First-principles data

Within r²SCAN+rVV10, Al-site Cd (Cd_Al) in AlPt2 [Pnma] (1 out of 8) is found to have a density of states within about 0.4 eV of the Fermi level of 0.364 states/eV per atom.
ordered PtSSe0.8Te0.2 [P3m1] was studied in GFN1-xTB (tight binding), where its density of states within about 0.4 eV of the Fermi level equals 0.274 states/eV per atom.
Hf8MoV [P21/m] (SL with (m, n) = (2, 2)) was studied in DFT-HSE06, where its density of states within about 0.4 eV of the Fermi level equals 0.649 states/eV per atom, its spin polarisation near the Fermi level equals -4.42 % and its largest spin moment on one atom equals 2.367 μB.
Within DFT-r2SCAN, S substituting for O (site 2 of 2) in KSrNb2O6 [Cmmm] (1 in 18) is found to have a density of states within about 0.4 eV of the Fermi level of 0.183 states/eV per atom.
NbSTe [F-43m] was studied in AM05, where its density of states within about 0.4 eV of the Fermi level equals 0.674 states/eV per atom.
Within DFT-PBEsol, Hf2Mo2N7Ti3 [R3m] is found to have a density of states within about 0.4 eV of the Fermi level of 0.462 states/eV per atom.
SrNiPdGaSi [Pma2] was studied in AM05, where its density of states within about 0.4 eV of the Fermi level equals 0.608 states/eV per atom.
Within DFT-PBEsol, SrAlP2O8 [C2/m] is found to have a density of states within about 0.4 eV of the Fermi level of 0.606 states/eV per atom.
Within DFT-r2SCAN, Co3Ni4RuSi4 [Pm] (remark: doubtful: the cells may be in different spin or electronic states, so their differences needn't come from the stated change) is found to have a density of states within about 0.4 eV of the Fermi level of 0.466 states/eV per atom.
Within DFT (LDA), CdCu2Se2SnTe2 [Fmm2] is found to have a density of states within about 0.4 eV of the Fermi level of 0.145 states/eV per atom.
Within mBEEF, Au3Ni [P4/mmm] (remark: doubtful: the average over energy may be far from the value at the Fermi level itself, and can even change the other way) is found to have a density of states within about 0.4 eV of the Fermi level of 0.891 states/eV per atom.
Within DFT-PBEsol, HfRuNiZn [Pmmm] is found to have a density of states within about 0.4 eV of the Fermi level of 0.262 states/eV per atom.
Within revTPSS, Cu3Au-type Ir3V is found to have a density of states within about 0.4 eV of the Fermi level of 0.656 states/eV per atom.
Co substituting for Ir in Ti2IrAl3 [P63/mmc] (1 in 6) was studied in DFT-PBEsol, where its density of states within about 0.4 eV of the Fermi level equals 0.931 states/eV per atom, its spin polarisation near the Fermi level equals 0.03 %, its net spin moment of the cell equals 7.083 μB and its largest spin moment on one atom equals 0.453 μB.
A neutral S-on-Ge antisite in Y6Ge2Se3S [P-1] (36-atom cell) was studied in DFT-r2SCAN, where its density of states within about 0.4 eV of the Fermi level equals 0.305 states/eV per atom.
Within DFT (LDA), Ta [Im-3m] is found to have a density of states within about 0.4 eV of the Fermi level of 1.304 states/eV per atom.
A neutral Zr vacancy in Zr2Pt3Se10 [P-3m1] (45-atom cell) was studied in rVV10, where its density of states within about 0.4 eV of the Fermi level equals 0.356 states/eV per atom.
C2GaNb4P [P-6m2] was studied in rev-vdW-DF2, where its density of states within about 0.4 eV of the Fermi level equals 0.385 states/eV per atom.
Y4RuNi3 [I4/mmm] (+1.5% biaxial strain in the (001) plane) was studied in DFT-PBEsol, where its density of states within about 0.4 eV of the Fermi level equals 0.626 states/eV per atom, its energy relative to the unstrained cell equals 4.056 meV/atom and its mean in-plane stress, positive in tension equals 2.486 GPa.
Ge11SiSn2 [R3m] was studied in DFT (LDA) (remark: doubtful), where its density of states within about 0.4 eV of the Fermi level equals 0.124 states/eV per atom.
Within DFT-HSE06, Al-site Ge (Ge_Al) in Al2CaCu2 [I4/mmm] (1 out of 10) is found to have a density of states within about 0.4 eV of the Fermi level of 0.367 states/eV per atom.
Within DFT-r2SCAN, a neutral Mo antisite on the Te site (Mo_Te) (3-fold site) in MoS4Sn3Te4 [Cm] (24-atom supercell) is found to have a density of states within about 0.4 eV of the Fermi level of 0.359 states/eV per atom.
Within TM, Ga-site Hg (Hg_Ga) (site 4 of 6) in AlAsGa3N3 [Pm] (1 out of 12) is found to have a density of states within about 0.4 eV of the Fermi level of 0.047 states/eV per atom.
A neutral Ca vacancy (V_Ca) in CaYZn4 [Immm] (24-atom supercell) was studied in r²SCAN+rVV10+SOC, where its density of states within about 0.4 eV of the Fermi level equals 0.599 states/eV per atom.
Within DFT-r2SCAN, Al8CoIrPt4 [C2/m] (biaxially strained by -2.4% in the (010) plane) is found to have a density of states within about 0.4 eV of the Fermi level of 0.165 states/eV per atom, an energy relative to the unstrained cell of 19.31 meV/atom and a mean in-plane stress, positive in tension of -9.068 GPa.
Within DFT (LDA), Pt-site Ir (Ir_Pt) in Ga4PtRu2 [I4/mmm] (1 out of 4) is found to have a density of states within about 0.4 eV of the Fermi level of 0.391 states/eV per atom.
Within DFT-PBEsol, Sn-site Cd (Cd_Sn) in AuSnZr6 [Pm-3] (1 out of 4) is found to have a density of states within about 0.4 eV of the Fermi level of 0.864 states/eV per atom.
Sn2ZnO3 [C2/m] was studied in optB88-vdW, where its density of states within about 0.4 eV of the Fermi level equals 0.169 states/eV per atom.
Within optPBE-vdW, Sn substituting for Sb (next to 5 In and 1 Sb) in In3AsSb2 [C2/m] (1 in 8) is found to have a density of states within about 0.4 eV of the Fermi level of 0.445 states/eV per atom.
Within DFT-PBEsol, a neutral vanadium antisite on the Zn site in Pd9VZn2 [P4/mmm] (48-atom supercell) is found to have a density of states within about 0.4 eV of the Fermi level of 0.837 states/eV per atom.
Within DFT-PBEsol, Hf12IrPt3 [Fm-3] is found to have a density of states within about 0.4 eV of the Fermi level of 1.044 states/eV per atom and an energy of mixing from Hf3Pt and Hf3Ir in the Pm-3n structure of -0.362 meV/atom.
Within TASK, Se8VW3 [Pmm2] (biaxially strained by -1% in the (010) plane) is found to have a density of states within about 0.4 eV of the Fermi level of 0.253 states/eV per atom.